crystal & space group & functional & result \\
\hline
Zr$_2$W$_3$TiC$_6$ & P4mm & GGA-PBEsol & volume 10.9 Å³ per atom \\
La$_3$Pd$_2$Al$_9$ & Immm & r²SCAN & elastic constant (C11) 167 GPa; elastic constant (C12) 55.9 GPa; elastic constant (C13) 47.4 GPa; elastic constant (C22) 92.8 GPa; elastic constant (C23) 58.4 GPa; elastic constant (C33) 157 GPa \\